Computed values

Formula & Symmetry & Case & Theory & Remark & Result \\
\hline
ordered GeSe₀.₅Te₀.₅ & No. 31 & - & DFT-LDA & - & hole mass (harmonic mean over directions) 0.232 m_e \\
Al₆PtBa & No. 123 & neutral native Pt interstitial (Ptᵢ), 32-atom supercell, referenced to the pure elements & HSE06 hybrid DFT & doubtful: it includes the strain energy of another functional's geometry & formation energy -1.07 eV \\